Computed values

The 189Os Mössbauer parameters of Sr$_{4}$FeOsO$_{8}$ in Cmmm was studied in DFT (r2SCAN), where its isomer shift δ at the Os site referred to the iridium-189 source equals -0.20 mm/s.
The 189Os Mössbauer parameters of C$_{2}$H$_{12}$Cl$_{4}$N$_{4}$O$_{2}$OsS$_{2}$ in P-4 was studied in r2SCAN+rVV10, where its isomer shift δ at the Os site referred to the iridium-189 source equals 0.69 mm/s.